[PBE] CuAu-ordered AlGaN2: unit cell volume = 44.78 Å³, number of formula units Z = 1
[PET-OMat-S (machine-learned potential)] Fe4LuY (space group F-43m, no. 216): unit cell volume = 369.5 Å³, number of atoms in the cell = 24
[r²SCAN] PbS2 (space group I4/mcm, no. 140): unit cell volume = 285.9 Å³, number of formula units Z = 4
[r²SCAN] Na2Ca3Si6O16 (space group P-1): unit cell volume (Z = 2) = 716.6 Å³
[r²SCAN] HfIn6La2Zn3 (space group C2/m, no. 12): unit cell volume = 558.7 Å³, number of atoms in the cell = 24, volume per atom = 23.28 Å³
[r2SCAN+rVV10] Br2O2Rb4 (space group I4/mmm, no. 139): unit cell volume = 509.9 Å³, number of formula units Z = 2
[r²SCAN] P2Se6Sn2 (space group P2_1/c, no. 14): unit cell volume (Z = 2) = 539.6 Å³, volume per atom = 26.98 Å³
[r²SCAN] K2CuNbS4 (space group Fddd): unit cell volume (Z = 8) = 1698 Å³